Crystal, Space group, Functional, Result
TiZrTa2Si2, I4mm, MACE-MPA-0 (machine-learned potential), unit cell volume (12 atoms) 209.0 Å³
Ti6CN5, Cmmm, r²SCAN, unit cell volume 229.8 Å³; number of atoms in the cell 24
alpha-Ta2C, P-3m1, PET-OMat-S (machine-learned potential), cell volume V 41.81 Å³; number of atoms in the cell 3
BaMg3La2, P4/mmm, GGA-PBEsol, unit cell volume (6 atoms) 195.8 Å³
GaVO4, I-4, r²SCAN, volume of the conventional unit cell (12 atoms) 232.6 Å³
Cu3ScS4, R3m, r²SCAN, "volume of the conventional unit cell (hexagonal axes, 24 atoms) 414.7 Å³; volume per atom 17.28 Å³"
L11 NiCu, R-3m, EAM (force field), "unit cell volume (hexagonal axes, Z = 3) 67.95 Å³; volume per atom 11.33 Å³"
rock-salt GeTe, -, HSE, unit cell volume (8 atoms) 211.1 Å³
Ba4MgAl, P4/mmm, HISS, unit cell volume (Z = 1) 289.7 Å³
Ba2GaSi, Amm2, SevenNet-0 (machine-learned potential), unit cell volume (8 atoms) 271.2 Å³
cubic antiperovskite Sr3GeO, Pm-3m, HSE, unit cell volume (Z = 1) 128.6 Å³
LiScPu2S4, P2/m, r²SCAN, cell volume 162.1 Å³; number of formula units Z 1
Mo2CoNiPt3, C2/m, r²SCAN, cell volume (Z = 20) 1953 Å³; volume per atom 13.95 Å³
SrAl2Ge2O8, P-3, r²SCAN, unit cell volume 189.9 Å³; number of atoms in the cell 13
GaRuO4, P21212, r²SCAN, cell volume (12 atoms) 121.8 Å³
ZnMnO(PO4), C2/c, r2SCAN+U, unit cell volume 361.3 Å³; number of atoms in the cell 32